PbCd2MnCl8 in P2/m by r2SCAN+U+rVV10 → hole effective mass along [10−1] 0.77 mₑ, hole eff. mass (b direction) 1.1 mₑ, hole effective mass mh* at 3° to the [101] axis 8.3 mₑ